First-principles data

| crystal | symmetry | method | cell volume per atom [Å3/atom] |
|---|---|---|---|
| Sc3GeSe2 | Immm | DFT (PBEsol) | 20 |
| BaZrHf$_{2}$O$_{7}$ | C2 | SCAN+rVV10 | 13 |